Computed values

With DFT-PBEsol, we obtain for Y2FeZnO6 in R-3 (on the lattice of La2FeZnO6) (remark: without LO-TO splitting) a highest Γ-point phonon frequency of 625 cm-1.
With DFT-r2SCAN, we obtain for Cu2Se5Sr2Zr in C2/m, #12 (remark: without LO-TO splitting) a highest Γ-point phonon frequency of 215 cm-1.
With DFT-r2SCAN, we obtain for BTa in Cmcm, #63 (remark: without LO-TO splitting) a highest Γ-point phonon frequency of 606 cm-1.
With rVV10, we obtain for HfTe2S in P21/m (remark: without LO-TO splitting) a highest Γ-point phonon frequency of 274 cm-1.
Calculations on BaCa2MgSe4 in Cmcm, #63 with r2SCAN+rVV10 (remark: has imaginary modes; without LO-TO splitting) yield a highest Γ-point phonon frequency of 332 cm-1.
With SevenNet-l3i5 (machine-learned potential), we obtain for Hg4SSe2Te in Cmmm, #65 (on the lattice of Eu4SSe2Te) (remark: without LO-TO splitting) a highest Γ-point phonon frequency of 118 cm-1.
Calculations on NaO6PuSr2 in P21/c, #14 with DFT-r2SCAN (remark: without LO-TO splitting) yield a highest Γ-point phonon frequency of 705 cm-1.
Calculations on IrNbTaV in F-43m, #216 (on the lattice of TiTaNbIr) with DFT-PBEsol (remark: without LO-TO splitting) yield a highest Γ-point phonon frequency of 220 cm-1.
Calculations on Ge4Hf5 in Pnma, #62 with DFT-r2SCAN (remark: without LO-TO splitting) yield a highest Γ-point phonon frequency of 264 cm-1.
With DFT-HSE06, we obtain for C2LaNY2 in P-3m1, #164 (+2% biaxial strain in the (0001) plane, other dimensions held) (remark: without LO-TO splitting) a highest Γ-point phonon frequency of 459 cm-1.
Calculations on S2SeTeTi2 in P3m1, #156 with rVV10 (remark: without LO-TO splitting) yield a highest Γ-point phonon frequency of 343 cm-1.
Calculations on O8PbRe2 in P31m, #157 with DFT-r2SCAN (remark: without LO-TO splitting) yield a highest Γ-point phonon frequency of 1012 cm-1.
With DFT-r2SCAN, we obtain for GeSc2Se in R-3m, #166 (remark: without LO-TO splitting) a highest Γ-point phonon frequency of 261 cm-1.
With DFT-PBEsol, we obtain for BaCa2P2 in P-3m1, #164 (+3% uniaxial strain along [11-20]) (remark: without LO-TO splitting) a highest Γ-point phonon frequency of 242 cm-1.
With DFT-r2SCAN, we obtain for BaSiP2O8 in C2/m (-1% uniaxial strain along [010]) (remark: without LO-TO splitting) a highest Γ-point phonon frequency of 1219 cm-1.
Calculations on BrI3Rb2Sn in Immm, #71 (on the lattice of Cs2SnBrI3) with DFT-r2SCAN (remark: without LO-TO splitting) yield a highest Γ-point phonon frequency of 87 cm-1.
With DFT-r2SCAN, we obtain for AsBi4Ga3In2 in Imm2, #44 (remark: without LO-TO splitting) a highest Γ-point phonon frequency of 206 cm-1.
Calculations on gamma-TiAl in P4/mmm (-2% uniaxial strain along [001]) with PET-MAD-S 1.6 (machine-learned potential) (remark: without LO-TO splitting) yield a highest Γ-point phonon frequency of 341 cm-1.
Calculations on CuGe2PdSc in I-4m2, #119 (-1.2% biaxial strain in the (001) plane) with SevenNet-l3i5 (machine-learned potential) (remark: without LO-TO splitting) yield a highest Γ-point phonon frequency of 305 cm-1.
Calculations on C4NbSi2Ta in P3m1, #156 (-0.8% uniaxial strain along [11-20]) with DFT-r2SCAN (remark: without LO-TO splitting) yield a highest Γ-point phonon frequency of 724 cm-1.
With DFT-PBEsol, we obtain for TlInS in Cmcm (-1.6% biaxial strain in the (001) plane) (remark: without LO-TO splitting) a highest Γ-point phonon frequency of 210 cm-1.
With DFT-r2SCAN, we obtain for Nb5Fe in Cmmm (on the lattice of V5Fe) (remark: without LO-TO splitting) a highest Γ-point phonon frequency of 388 cm-1.
With DFT-PBEsol, we obtain for stannite Cu2GeHgS4 (remark: without LO-TO splitting) a highest Γ-point phonon frequency of 367 cm-1.
With DFT-PBEsol, we obtain for Ge2MoSi2Ti in Amm2, #38 (-2% uniaxial strain along [001]) (remark: without LO-TO splitting) a highest Γ-point phonon frequency of 342 cm-1.